Simulation summary

Formula & Space group & Method & Result \\
\hline
Na3LaY2Se6 & C2/m & r²SCAN+rVV10 & elastic constant C44 24.5 GPa; elastic constant C55 24.6 GPa; elastic constant C66 33.6 GPa; elastic constant C15 -5.5 GPa; elastic constant C25 5.3 GPa; elastic constant C35 -0.1 GPa \\
CaY2Ni4Ga2 & C2/m & r²SCAN & elastic constant C11 121 GPa; elastic constant C12 64.2 GPa; elastic constant C13 64.2 GPa; elastic constant C22 171 GPa; elastic constant C23 80.8 GPa; elastic constant C33 148 GPa \\
BaAgSb & P-6m2 & r²SCAN+rVV10 & elastic constant C11 104 GPa; elastic constant C12 39.6 GPa; elastic constant C13 17.9 GPa; elastic constant C33 70.2 GPa; elastic constant C44 21.4 GPa \\
Rb7NaSi8 & Pa-3 & r²SCAN & elastic constant C11 26.1 GPa; elastic constant C12 11.0 GPa; elastic constant C44 8.0 GPa \\
In7Cr9S24 & Cm & r²SCAN & elastic constant C44 26.6 GPa; elastic constant C55 28.9 GPa; elastic constant C66 34.7 GPa; elastic constant C15 -10.7 GPa; elastic constant C25 9.6 GPa; elastic constant C35 -2.0 GPa \\
Bi4MgO9 & P2/c & r²SCAN & elastic constant C46 -6.0 GPa \\
ordered Sr3Sb1.5P0.5 & P2_1/c & r²SCAN+rVV10 & elastic constant C11 48.6 GPa; elastic constant C12 26.9 GPa; elastic constant C13 19.2 GPa; elastic constant C22 66.6 GPa; elastic constant C23 21.3 GPa; elastic constant C33 42.4 GPa \\
Nb6Mo5Ru & Immm & r²SCAN & elastic constant C11 347 GPa; elastic constant C12 138 GPa; elastic constant C13 204 GPa; elastic constant C22 413 GPa; elastic constant C23 136 GPa; elastic constant C33 350 GPa \\